First-principles data

With r2SCAN+rVV10 with HSE06 band edges, we obtain for a Vac_Se center in Re3TlSe4Cl2 (No. 2) (site 2i at 0.46 0.86 0.9) a (+/0) CTL above the VBM of 0.42 eV and a donor ionization energy (+/0) of 1.77 eV.

With r2SCAN+rVV10 shifted to the HSE06 gap, we obtain for C12H15ClN2OS (No. 2) a long-wavelength index of refraction of 1.72, a high-frequency dielectric constant ε∞ of 2.97, a refractive index at 589 nm of 1.76, a birefringence in the long-wavelength limit of 0.170, a Δn at 589 nm of 0.187 and an Abbe coefficient of 30.

Calculations on ZnMg2O3 (No. 11) with optB86b-vdW (remark: doubtful: it includes the strain energy of another functional's geometry) yield a formation energy of -2.49 eV/atom.

With HSE06, we obtain for ordered Fe7Al0.5Ga0.5 (No. 65) a computed Eg of 0.00 eV.

With r2SCAN, we obtain for BaMgF4 (barium magnesium fluoride) (No. 36) an electron mass parallel to the b-axis of 0.50 m0, a me*[001] of 0.55 m0 and an effective mass of electrons along the crystallographic a axis of 0.60 m0.

With r2SCAN, we obtain for BaSr3Zr4O12 (Pm) (at 300 K) a frequency at 50% cumulative lattice thermal conductivity for 100 nm grains of 90 1/cm and a frequency at 90% cumulative lattice thermal conductivity for 100 nm grains of 331 1/cm.

Calculations on ordered W0.5Mo0.5S2 (No. 187) with r2SCAN yield a volume per atom of 19.0 Å3/atom.

With r2SCAN + spin-orbit coupling, we obtain for GaAuTe2 (No. 1) a bandgap (r2SCAN, SOC included) of 0.50 eV.

With r2SCAN + spin-orbit coupling, we obtain for W2Se3S (P-6m2) (remark: The undoped crystal's own electrons and holes change the coefficient by 10 μV/K or more up to 10¹⁸ per cm³ at 600 K and up to 10¹⁹ at 900 K, and the second set's often at heavier doping and lower temperature too. Those values, of which some even have their sign reversed, hang on the gap, and on giving electrons and holes the same relaxation time. r2SCAN usually makes a gap too narrow. HSE06 gives these bands a gap of 0.77 eV) a ratio of a-axis electrical conductivity to relaxation time at 300 K without doping of 9.7e-05 ×10¹⁸ per Ω m s, a ratio of a-axis electrical conductivity to relaxation time at 600 K without doping of 0.048 ×10¹⁸ per Ω m s and a ratio of a-axis electrical conductivity to relaxation time at 900 K without doping of 0.45 ×10¹⁸ per Ω m s.

Calculations on P6222 TaGe2(0001) on Fm-3m Cu(100), fit 3 with r2SCAN+rVV10 yield an ideal work of separation of 3.22 J/m², a shortest interatomic distance across the interface of 2.42 Å and a Φ(TaGe2) − Φ(Cu) of -0.0827 eV.

Calculations on GaInCr2O8 (No. 44) with SevenNet-l3i5 (machine-learned potential) yield a lowest zone-centre optic mode frequency (negative when imaginary) of -143.9 1/cm.

With r2SCAN, we obtain for Au2CuMn (No. 123) an electronic density of states at the Fermi level N(EF) of 0.31 per eV per atom.

Calculations on gamma-titanium aluminide (No. 123) (-3% uniaxial strain along [001], other dimensions held) with EAM (force field) yield a lowest zone-centre optic mode frequency (negative when imaginary) of 308.4 1/cm.

Calculations on MoFeSr3O7 (No. 107) with r2SCAN+U yield a hull distance of 6 meV atom⁻¹ and a volumetric mass density of 5.40 g/cm3.

Calculations on Cu(001) on top of cubic perovskite-type SrVO3(110) with r2SCAN+rVV10 yield an ideal work of separation of 1.14 J/m², a work of adhesion (capped at twice the metal surface energy) of 1.14 J/m², an equilibrium contact angle of 116 degrees and an interface distance d_int of 1.58 Å.

Calculations on Zn4CuRh3 (No. 139) with r2SCAN yield a volume per atom of 13.1 Å3/atom.

With Boltzmann equation in r2SCAN, with Ga's mass set to 27, we obtain for AlGaO3 (No. 148) (temperature: 300, mass of: Ga, mass: 27.0) a coherence fraction κC/(κP + κC) at 300 K from r2SCAN BTE calculations with one element's mass modified of 2.85 %, a four-phonon scattering fraction for heat-carrying modes at 300 K from the Boltzmann transport equation with r2SCAN and an altered atomic mass for one element of 4.2 %, a Λ50 at 300 K (phonon BTE, r2SCAN, mass of one element changed) of 42.6 nm, a BTE-calculated LTC along the a axis at 300 K using r2SCAN with one element assigned a different mass of 23.70 W/(m·K), a b-axis lattice thermal conductivity at 300 K (BTE, r2SCAN) with the atomic mass of one element changed of 23.70 W/(m·K) and a r²SCAN Boltzmann transport lattice thermal conductivity κ_lat along c at 300 K with an artificial mass for one element of 23.37 W/(m·K).

Calculations on F on O's site next to a vacancy of O in cubic Y2O3 (Ia-3) with HSE06 (remark: shallow levels aren't counted) yield a highest charge state in which the defect is stable of 3 e and a lowest stable net charge of -2 e.

Calculations on a Re3Zr electrode on amorphous HfO2 with r2SCAN (remark: a learned potential made the glass) yield a work function of the separated electrode of 3.550 eV and an unrelaxed W_sep of 3.180 J/m².

With r2SCAN, we obtain for YRhZn (Cmcm) an absorptive part of the interband relative permittivity at 0.5 eV of 82, an absorptive part of the interband relative permittivity at 0.75 eV of 48, an absorptive part of the interband relative permittivity at 1 eV of 26, an absorptive part of the interband relative permittivity at 1.25 eV of 17, an absorptive part of the interband relative permittivity at 1.5 eV of 14 and an absorptive part of the interband relative permittivity at 2 eV of 15.

Calculations on Nb4ScS8 (No. 194) with r2SCAN yield a Sc-site Vzz of -3.35 ×10²¹ V/m², an asymmetry parameter η of the Sc EFG tensor of 0.00, a magnitude of the Sc quadrupole coupling constant of 17.8 MHz and a highest ν_NQR(Sc) of 3.82 MHz.

Calculations on O'3-sodium manganese dioxide with r2SCAN+U yield a stiffness matrix element C44 of 64.6 GPa, a stiffness matrix element C55 of 60.7 GPa, a stiffness matrix element C66 of 72.0 GPa, a stiffness matrix element C15 of 16.7 GPa, a stiffness matrix element C25 of 12.4 GPa and a stiffness matrix element C35 of 17.4 GPa.

With PBEsol, we obtain for KSiN5O2 (No. 14) a lowest zone-centre optic mode frequency (negative when imaginary) of 18.98 1/cm.

With r2SCAN, we obtain for Sr7H12Cl2 (No. 174) a hull distance of 0.0 meV atom⁻¹, a cohesive energy of 3.06 eV/atom and a volumetric mass density of 3.42 g/cm3.

With vdW-DF-C09, we obtain for AlAg2BaS4 (No. 23) a volume per atom of 22.3 Å3/atom.

Calculations on ScBiSr2O6 (No. 14) with r2SCAN yield a me* at 6° from the ab-plane normal of 0.65 m0, an electron mass parallel to the b-axis of 0.68 m0 and a me* at 6° from a of 0.73 m0.

Calculations on Rb2P2S6 (No. 71) with r2SCAN yield a modulus of rigidity (G) of 6 GPa and a tensile modulus of 15 GPa.

With r2SCAN+U, we obtain for Li2TiGeO5 (P4/nmm) a volume per atom of 10.8 Å3/atom.

Calculations on a PtRhW(110) slab (No. 107) (11.7 Å film) with mTASK yield a work function of 4.35 eV.

Calculations on Hf2Mn2CSi2 (No. 139) (spins ferromagnetic) with r2SCAN (remark: doubtful) yield a volume per atom of 13.7 Å3/atom.

Calculations on non-crystalline Si0.72Ca0.28O1.01N0.47 with r2SCAN+rVV10 (remark: a learned potential made the glass) yield a Cahill–Pohl κ_min at 300 K of 1.2 W/(m·K), a Cahill-Pohl lower limit to the thermal conductivity at high T of 1.4 W/(m·K), a longitudinal speed of sound of 6.67 km s⁻¹ and a transverse sound velocity of 3.85 km s⁻¹.

Calculations on Sr0.5Pb0.5Zr0.75Ti0.25O3/KxAg1−xTaO3 (x = 0.5), coherently strained to (001)-oriented KTaO3 with a dielectric-dependent hybrid + spin-orbit coupling yield a hole barrier from Sr0.5Pb0.5Zr0.75Ti0.25O3 into K0.5Ag0.5TaO3 of 0.796 eV, a computed Eg(Sr0.5Pb0.5Zr0.75Ti0.25O3) of 3.562 eV and a computed Eg(K0.5Ag0.5TaO3) of 3.576 eV.